Computed values

According to HSE06 with spin–orbit coupling, the interface of Ge with Si0.5625Ge0.3125Sn0.125, strained to Ge (001) has a valence band step from the second layer to the first layer of 0.283 eV, a calculated band gap of the first layer of 0.716 eV and a calculated band gap of the second layer of 0.767 eV. According to a dielectric-dependent hybrid with spin–orbit coupling, SrHf0.75Ti0.25O3/SrSn0.5Ge0.5O3 on SrHf0.75Ti0.25O3(001) has a valence band step from the second layer to the first layer of -0.023 eV, a calculated band gap of the first layer of 4.862 eV and a calculated band gap of the second layer of 3.211 eV.